First-principles data

Cs1 F2 Pu1 Se1 (Cmcm)
functional: r2SCAN+rVV10
energy above the convex hull: 51 meV/atom
cohesive energy of the solid: 4.76 eV/atom
density of states at the Fermi level: 0.03 per eV per atom
bare linear specific-heat coefficient γb: 0.35 mJ/(mol K²)
density: 6.48 g/cc
energy of formation including the spin-orbit interaction: -2.949 eV/atom

vanadium monoboride (VB) (Pnma), cell parameters taken from MnB
functional: PBEsol+DMFT
coefficient of the T-linear term in the electronic heat capacity: 1.172 mJ/(mol K²)

Ga3 La3 O12 Y2 (Ia-3d)
functional: r²SCAN
heat capacity at constant volume (50 K): 62 J/(mol K)
heat capacity at constant volume (100 K): 172 J/(mol K)
heat capacity at constant volume (200 K): 326 J/(mol K)
heat capacity at constant volume (298 K): 398 J/(mol K)
heat capacity at constant volume (600 K): 468 J/(mol K)
heat capacity at constant volume (1000 K): 488 J/(mol K)

La1 Mg3 Pd1 (P2_1/m)
functional: r²SCAN
energy above the convex hull: 47 meV/atom
cohesive energy of the solid: 3.03 eV/atom
density of states at the Fermi level: 0.46 per eV per atom
bare linear specific-heat coefficient γb: 5.45 mJ/(mol K²)
density: 4.43 g/cc

Al3 C3 Cr4 Sc2 (C2/c)
functional: r²SCAN
energy above the convex hull: 0.0 meV/atom
cohesive energy of the solid: 5.04 eV/atom
density of states at the Fermi level: 0.30 per eV per atom
bare linear specific-heat coefficient γb: 8.5 mJ/(mol K²)
density: 4.51 g/cc

YScO2Te (P21/m)
functional: r²SCAN
heat capacity at constant volume (50 K): 24.5 J/(mol K)
heat capacity at constant volume (100 K): 54.0 J/(mol K)
heat capacity at constant volume (200 K): 89.0 J/(mol K)
heat capacity at constant volume (298 K): 104.5 J/(mol K)
heat capacity at constant volume (600 K): 119.0 J/(mol K)
heat capacity at constant volume (1000 K): 122.5 J/(mol K)

Y3BiO3 (C2/m)
functional: r²SCAN
lattice vibrational entropy at 50 K: 21.0 J/(mol K)
lattice vibrational entropy at 100 K: 64.4 J/(mol K)
lattice vibrational entropy at 200 K: 140.7 J/(mol K)
lattice vibrational entropy at 298 K: 197.4 J/(mol K)
lattice vibrational entropy at 600 K: 310.1 J/(mol K)
lattice vibrational entropy at 1000 K: 397.6 J/(mol K)

C1 O1 Zr4 (Pnc2)
functional: r²SCAN
energy above the convex hull: 70 meV/atom
cohesive energy of the solid: 6.84 eV/atom
density of states at the Fermi level: 0.66 per eV per atom
bare linear specific-heat coefficient γb: 9.36 mJ/(mol K²)
density: 6.61 g/cc